[r2SCAN+rVV10 and r2SCAN] GaInSTe₃Zn (P1): largest shear thickness coupling k2 = 0.8 %, largest clamped film e31f = 0.17 C/m², largest harvesting figure = 0.27 GPa
[r²SCAN] AgGeInS₄ (I4̄): largest shear thickness coupling k2 = 2.9 %, largest clamped film e31f = 0.25 C/m², largest harvesting figure = 0.81 GPa